Simulation summary

tetragonal CaAgSn2 (I4/mmm, tetragonal) by DFT (r2SCAN) -> formation enthalpy -0.35 eV per atom